| compound | method | net magnetization [μ_B/atom] |
|---|---|---|
| tetragonal PbCsBr₃ | r2SCAN+rVV10 | 0.0 |
| cerussite (PbCO₃) | r²SCAN | 0.0 |